Calculated properties

crystal; symmetry; theory; result
V2P2O7; P21/c; r2SCAN+U; "largest atom-resolved magnetic moment 2.28 μB; magnetic polarization J 0.00 T; energy by which FM order is favored over the best competing order -25 meV per magnetic atom"
Mn6Al6Si5; I4/mmm; r2SCAN+rVV10; "largest atom-resolved magnetic moment 1.78 μB; magnetic polarization J 0.00 T; magnitude of the spin polarization at the Fermi level 0.00 %"
Y2MoO5; I4/m; r2SCAN meta-GGA; "largest atom-resolved magnetic moment 0.32 μB; magnetic polarization J 0.00 T; energy by which FM order is favored over the best competing order -23 meV per magnetic atom"
UNiAs2; P4/nmm; r2SCAN meta-GGA; "largest atom-resolved magnetic moment 2.18 μB; magnetic polarization J 0.00 T; magnitude of the spin polarization at the Fermi level 0.00 %; energy by which FM order is favored over the best competing order -12 meV per magnetic atom"